DFT results

When ordered CaGe2As0.5P1.5 in Pm is calculated with r²SCAN+rVV10, the min. Ca–1NN distance is 2.885 Å and the maximum first-shell bond length around calcium is 2.946 Å.